Formula, Space group, System, Theory, Result
ThSnN, #129, (101) surface, r2SCAN+rVV10, γ_surf 1.06 J/m²
Fr2Ti2O5, #12, -, r2SCAN+U, ⟨q_Bader⟩(Fr) 0.86 e; ⟨q_Bader⟩(Ti) 2.28 e; ⟨q_Bader⟩(O) -1.26 e